{"compound": "AgCsF6Ti", "space_group": "No. 149", "method": "r²SCAN", "basal-plane hole effective mass [mₑ]": 21}